BaMg2P2 (P-3m1), electrons / HSE06 + spin-orbit coupling / Seebeck coefficient S at T = 300 K and doping concentration 1e+18 cm⁻³: -519 uV/K / Seebeck coefficient S at T = 300 K and doping concentration 1e+19 cm⁻³: -323 uV/K / Seebeck coefficient S at T = 300 K and doping concentration 1e+20 cm⁻³: -143 uV/K / Seebeck coefficient S at T = 300 K and doping concentration 1e+21 cm⁻³: -40 uV/K
C1 Fe1 O5 (P1, no. 1) / r²SCAN+U+rVV10 / DOS effective mass m_d* of the conduction band: 15 m₀ / effective density of states for electrons at T = 300 K: 1.4e+21 per cm³ / splitting between the lowest CB and the next like-spin CB: 0.41 eV / hole effective mass: 12 m₀ / density of states effective mass of holes: 16 m₀ / N_v at 300 K: 1.6e+21 per cm³
CeAsTe (I4/mmm) / hybrid DFT (HSE06) / maximum absolute local magnetic moment on Ce (atomic-sphere integration): 0.99 Bohr magnetons
Au3 La1 Zn2 (Cmcm, no. 63) / DFT (r2SCAN) / occupation n_3d per Zn atom: 10 / mean energy of the filled zinc 3d states measured from the Fermi level: -7.61 eV
Tb1 Zn3(1 0 1) surface (Pnma, no. 62), top layer TbZn, then Zn / DFT (r2SCAN) / tensile surface stress τ averaged over in-plane directions: 0.7 N/m
C12H12CdCl2N2O2 (P-1), N vacancy / r²SCAN+rVV10 with HSE06 band edges / number of unpaired electrons in the +1 charge state: 0.00 / number of unpaired electrons in the 0 charge state: 1
Bi5 O12 Y3 (I4̄3m, no. 217) / DFT (r2SCAN) / single-crystal elastic constant C11: 140 GPa / single-crystal elastic constant C12: 34.9 GPa / single-crystal elastic constant C44: 36.4 GPa
Sr2Pd6BiP (Pmmn) / DFT (r2SCAN) / ρλ product along the least favorable axis: 90.9 ×10⁻¹⁶ Ω m²
Ga2 In1 Mg1 (Cmcm, no. 63) / DFT (r2SCAN) / ρλ product along the least favorable axis: 20.3 ×10⁻¹⁶ Ω m²
La2 Mn1 O6 V1 (P2₁/c, no. 14) / r²SCAN+U / depth of the other spin channel's band edge below the valence band maximum: 2.11 eV / energy of the other spin channel's band edge above the conduction band minimum: 0.81 eV
K1 Mn1 S2 (Pnma, no. 62) / r²SCANh / calculated minimum direct energy gap: 1.93 eV / crystallographic density D_x: 2.83 g/cm3 / energy relative to the most stable decomposition products: 19 meV per atom
Os1 P1 Zr1 (P6̄2m, no. 189), Mössbauer signal from 189Os nuclei / DFT (r2SCAN) / Os Mössbauer isomer shift with respect to the ¹⁸⁹Ir source: 0.50 mm/s
Ba7InSb2O2 (I4/mmm) / r²SCAN+rVV10 / DOS(E_F): 0.12 per eV per atom
Ag2 Sn1 Te3 (Fdd2, no. 43) / r²SCAN+rVV10 / density of states at the Fermi level with spin-orbit coupling: 0.001 per eV per atom
O6 Sn1 Ta2 (P2₁/m, no. 11) / DFT (r2SCAN) / crystallographic density D_x: 7.05 g/cm3 / energy relative to the most stable decomposition products: 79 meV per atom / cohesive energy: 6.69 eV atom⁻¹
Bi4Ge3O12 (I-43d), Ge on Bi's site / r²SCAN with HSE06 band edges / 300 K emission peak width (FWHM) for capture of a CBM electron by the 0 charge state: 0.69 eV
Al (Fm-3m), +2.25% shear strain between [001] and [110] / DFT (r2SCAN) / electron-phonon coupling parameter: 0.380 / conduction-electron mean free path at 300 K: 26.77 nm; vs lab value: unstrained Al (Fm-3m): electron–phonon coupling constant = 0.39 (by McMillan's formula, from superconducting Tc)
Fe1 Pd3 Ti4(1 1 0) surface (P4/mmm, no. 123), film thickness 8.0 Å / DFT (PBEsol) / DOS within ~0.2 eV of E_F: 1.171 states/eV per atom
Mn1 O6 Te1 Zn1 (P3̄1c, no. 163) / r²SCAN+U / calculated minimum direct energy gap: 2.55 eV / calculated band-gap energy (incl. SOC): 2.53 eV
berndtite (tin disulfide) (P3̄m1, no. 164), Sn 3d5/2 / hybrid DFT (HSE06) / binding energy with respect to the top of the valence band: 482.19 eV
CrTe3 (P21/c) / r²SCAN+rVV10 / magnetic moment: 0.00 μB per atom
Se6 Sn1 Ti2 (R3̄, no. 148) / rVV10 / frequency of the lowest Γ-point optical mode (negative values denote imaginary frequencies): 45.14 cm⁻¹
Na3Ca2PaSe6 (C2/m) / r²SCAN+rVV10 / occupation n_6d per Pa atom: 2.8 / occupation n_5f per Pa atom: 1.7 / occupied Pa 5f band centre relative to the VBM: -0.67 eV / occupation n_4p per Se atom: 4.9 / occupied Se 4p band centre relative to the VBM: -1.19 eV
hexagonal BeO (101̄0)/hexagonal BaAl₂O₄ (101̄0), coincidence cell 2 / r²SCAN+rVV10 / interfacial work of separation: 1.77 J m⁻² / minimum interfacial distance: 1.62 Å / potential step due to the interface dipole: 2.33 eV
Al3 Cu1 La1 (I4mm, no. 107) / DFT (r2SCAN) / cell volume per atom: 19.6 Å³ per atom
barium hexathiohypodiphosphate (P2₁/c, no. 14), F on the S site (FS), 4e site (0.14, 0.21, 0.96) / hybrid DFT (HSE06) / (+1/-1) thermodynamic transition level above the valence band edge: 2.14 eV / (+1/-1) thermodynamic transition level below the conduction band edge: 2.15 eV
B2 Ni1 W2 (Immm, no. 71) / DFT (r2SCAN) / cell volume per atom: 10.2 Å³ per atom
Ga1 Sc1 Zr2 (P4/mmm, no. 123) / DFT (r2SCAN) / Sc 3d contribution to N(E_F) in states per eV per Sc atom: 1.00 / Zr 4d contribution to N(E_F) in states per eV per Zr atom: 1.18 / Ga 4s contribution to N(E_F) in states per eV per Ga atom: 0.009 / Ga 4p contribution to N(E_F) in states per eV per Ga atom: 0.16
Cu1 P1 S3 (P4₂/mnm, no. 136), p-type conduction / HSE06 + spin-orbit coupling / max. power factor/τ (T = 300 K): 14 ×10¹⁰ W/(m K² s) / max. power factor/τ (T = 600 K): 30 ×10¹⁰ W/(m K² s) / max. power factor/τ (T = 900 K): 39 ×10¹⁰ W/(m K² s)
rhombohedral RbLaO₂ (0001)/tetragonal SnO₂ (100), coincidence cell 2 / r²SCAN+rVV10 / interfacial work of separation: 0.566 J m⁻² / minimum interfacial distance: 2.94 Å / potential step due to the interface dipole: -4.16 eV
Al5 Pt4 Ta1 (P4/mmm, no. 123) / LAK / DOS within ~0.2 eV of E_F: 0.373 states/eV per atom
Er2 Ge2 Mg1 (P4/mbm, no. 127) / r²SCAN + spin-orbit coupling (remark: The undoped crystal's own electrons and holes change the coefficient by 10 μV/K or more up to 10²¹ per cm³ at 300 K, up to 10²¹ at 600 K and up to 10²¹ at 900 K, and the second set's often at heavier doping and lower temperature too. Those values hang on the overlap, and on giving electrons and holes the same relaxation time. r2SCAN can close a real gap. In the DFT code and without spin-orbit coupling, HSE06 gives these bands no gap) / intrinsic conductivity normalised by the relaxation time τ at 300 K: 160 ×10¹⁸ per Ω m s / intrinsic conductivity normalised by the relaxation time τ at 600 K: 160 ×10¹⁸ per Ω m s / intrinsic conductivity normalised by the relaxation time τ at 900 K: 160 ×10¹⁸ per Ω m s